Compound, Space group, System, Functional, Remark, Result
Ca4Ta2O9, P21/c, "La on Ca's site, site 4e at 0.29 0.5 0.77", r²SCAN with HSE06 band edges, further charges may be stable, emission linewidth at 300 K for hole capture by the 0 charge state 0.65 eV
orthorhombic Ag₂SnTeS₂, Imm2, "point defect F_Te, in the growth that favours it most", r²SCAN+rVV10 with HSE06 band edges, -, defect formation energy of the +1 charge state for EF at the valence band edge 0.84 eV; defect formation energy of the 0 charge state for EF at the valence band edge 1.28 eV; defect formation energy of the -1 charge state for EF at the valence band edge 1.83 eV
amorphous Zr0.9Ba0.1O1.38N0.35 on GaN, -, -, dielectric-dependent PBE0, a learned potential made the glass, calculated insulator bandgap Eg 4.527 eV
tetragonal Zn₃FeO₄, P4/mmm, -, r²SCAN+U, -, calculated Eg^dir 0.39 eV
tetragonal KNa₂O(OH), I4mm, -, HSE06 hybrid DFT, -, calculated Eg^dir 3.89 eV; calculated band gap with SOC 3.84 eV
cubic Tl₄Mg₃MnF₁₂, Im3̄m, -, r²SCAN+U, -, Weiss constant θ -0.46 K
orthorhombic YCuO₃, Pbcm, conduction electrons, HSE06 with spin–orbit coupling, -, highest power factor normalised by the relaxation time at 300 K 21 ×10¹⁰ W/(m K² s); highest power factor normalised by the relaxation time at 600 K 48 ×10¹⁰ W/(m K² s); highest power factor normalised by the relaxation time at 900 K 62 ×10¹⁰ W/(m K² s)
orthorhombic ordered ZnI₀.₅Cl₁.₅, Pmm2, -, r²SCAN+rVV10, -, "effective mass of holes in the a direction 0.29 m0; b-axis hole mass mh,b 2.7 m0"
ferroelectric orthorhombic HfO₂ (110)/CdCN₂ (011̄2) heterojunction, -, -, r²SCAN+rVV10 with HSE06 band edges, -, valence band step from CdCN₂ to HfO₂ -1.39 eV; conduction band step from CdCN₂ to HfO₂ 1.05 eV
AgAuSn, F-43m, -, SevenNet-0 (machine-learned potential), -, formation enthalpy -0.11 eV per atom
amorphous Ta52Ti48 oxide, -, -, r²SCAN+rVV10, a learned potential made the glass, harmonic cV at 100 K 0.154 J g⁻¹ K⁻¹; harmonic cV at 150 K 0.236 J g⁻¹ K⁻¹; harmonic cV at 200 K 0.301 J g⁻¹ K⁻¹; harmonic cV at 250 K 0.351 J g⁻¹ K⁻¹; harmonic cV at 300 K 0.388 J g⁻¹ K⁻¹; harmonic cV at 400 K 0.437 J g⁻¹ K⁻¹
RhCuB, Fdd2, -, r2SCAN meta-GGA, -, formation enthalpy -0.24 eV per atom